Computed values

Q: What does MACE-MPA-0 (machine-learned potential) give for NaSbO2 in #15?
A: The cell volume (16 atoms) is 257.2 Å³ and the volume per atom is 16.07 Å³.

Q: What does r2SCAN give for Cs2KBi in #194?
A: The cell volume is 428.2 Å³ and the number of atoms in the cell is 8.

Q: What does AM05 give for zinc-blende InN?
A: The cell volume is 124.6 Å³ and the number of formula units Z is 4.

Q: What does r2SCAN give for YNiGe in #62?
A: The cell volume (12 atoms) is 211.6 Å³.

Q: What does r2SCAN+D3(BJ) give for Zr2PtS6 in #164?
A: The cell volume (Z = 1) is 191.4 Å³.

Q: What does r2SCAN+rVV10 give for tetragonal CsAuBr3 perovskite in I4/mmm?
A: The cell volume (20 atoms) is 663.8 Å³ and the volume per atom is 33.19 Å³.

Q: What does r2SCAN give for Li8Fe3Pd9 in #166?
A: The cell volume (hexagonal axes) is 817.2 Å³ and the number of formula units Z is 3.

Q: What does rev-vdW-DF2 give for orthorhombic Sb2Se3 in #62?
A: The cell volume is 547.2 Å³ and the number of formula units Z is 4.

Task: estimate the PBEsol result for PbSiP2 in #122.
Answer: cell volume 347.9 Å³, number of formula units Z 4 and volume per atom 21.74 Å³

Q: What does r2SCAN give for PbY4Ti3O14 in #166?
A: The cell volume (hexagonal axes, 66 atoms) is 806.5 Å³.

Task: estimate the r2SCAN+rVV10 result for Ca2SnS4 in #70.
Answer: cell volume 1479 Å³ and number of atoms in the cell 56

Task: estimate the r2SCAN result for K3CdGa8 in #119.
Answer: cell volume (24 atoms) 596.6 Å³

Task: estimate the r2SCAN result for LaRhS3 in #62.
Answer: cell volume 391.8 Å³, number of atoms in the cell 20 and volume per atom 19.59 Å³

Task: estimate the r2SCAN result for cubic HfO2 in #225 (remark: doubtful).
Answer: cell volume (Z = 4) 129.4 Å³

Q: What does r2SCAN give for Ru2ZrGa in P4/mmm?
A: The cell volume (4 atoms) is 61.72 Å³.

Q: What does r2SCAN give for Na2CuIO6 in P21/c?
A: The cell volume is 214.6 Å³ and the number of formula units Z is 2.

Q: What does HSE03 give for AgScAu2Si2 in Amm2?
A: The cell volume (12 atoms) is 211.1 Å³ and the volume per atom is 17.59 Å³.

Task: estimate the PBEsol result for Mn3Co in #187.
Answer: cell volume 40.63 Å³ and number of formula units Z 1

Task: estimate the r2SCAN result for Gd2Pd2O5 in P42/m.
Answer: cell volume 230.6 Å³ and number of atoms in the cell 18

Task: estimate the r2SCAN+rVV10 result for TlTaF8 in #2.
Answer: cell volume 281.6 Å³ and number of formula units Z 2

Task: estimate the SevenNet-l3i5 (machine-learned potential) result for TiZr2Ge in #166 (remark: not the ground state).
Answer: cell volume (hexagonal axes, Z = 3) 236.5 Å³ and volume per atom 19.71 Å³

Q: What does RPBE give for Ga5AlN6 in #8?
A: The cell volume is 285.7 Å³ and the number of formula units Z is 2.

Q: What does LDA give for GaBNP in #156?
A: The cell volume (4 atoms) is 51.42 Å³.

Q: What does PET-MAD-S 1.6 (machine-learned potential) give for Zn3N2 in #12?
A: The cell volume (Z = 6) is 328.5 Å³.